Computed values

r²SCAN with HSE06 band edges predicts that the Va_O defect in Hf3O3N2 in No. 63 (site 8f at 0 0.04 0.12) (remark: further charges may be stable) has a unpaired electrons (charge +2) of 0.00, a unpaired electrons (charge +1) of 1, a unpaired electrons (charge 0) of 0.00, a unpaired electrons (charge -1) of 1 and a unpaired electrons (charge -2) of 0.00.